| compound | space group | theory | remark | magnetic moment [μB/formula unit] |
|---|---|---|---|---|
| La4As3 | I-43d | DFT (r2SCAN) | - | 0.00 |
| Pb<sub>5</sub>Sn<sub>4</sub>Te<sub>10</sub> | C2/m | DFT (r2SCAN) | - | 0.00 |
| BeP<sub>2</sub>O<sub>6</sub> | I4<sub>1</sub>/a | r2SCAN+rVV10 | - | 0.00 |
| La<sub>2</sub>MnCo<sub>3</sub> | R-3m | DFT (PBE) | - | 3.77 |
| NiTa2O6 | P42/mnm | DFT (r2SCAN) | other calculations of this phase find no net moment | 2.00 |
| HgThMoSe<sub>6</sub> | P-62c | r2SCAN+rVV10 | - | 0.00 |
| Ag3AsS4 | Pmn21 | r2SCANh | - | 0.00 |
| PbNi<sub>2</sub>V<sub>2</sub>O<sub>8</sub> | I4<sub>1</sub>cd | r2SCAN+U | - | 0.00 |
| Li2MnCl4 | I-42m | SOGGA | another spin order may be lower | 5.00 |
| Ta<sub>2</sub>Al<sub>5</sub>Co | Cmmm | PBEsol+SOC | not the ground state | 2.28 |
| Cs<sub>3</sub>Na<sub>2</sub>SnP<sub>3</sub> | Cmce | r2SCAN+rVV10 | - | 0.00 |
| Co<sub>3</sub>Ni | Pmmn | DFT-LDA | - | 5.64 |
| InGaSeS<sub>2</sub> | Cc | hybrid DFT (HSE06) | - | 0.00 |
| monoclinic MnIrBr₆ | C2/c, #15 | vdW-DF-cx | another spin order may be lower | 4.0 |
| FeNi6Rh | P4/mmm | DFT (r2SCAN) | - | 8.68 |
| C49 HfSi<sub>2</sub> | Cmcm | OFR2 | - | 0.00 |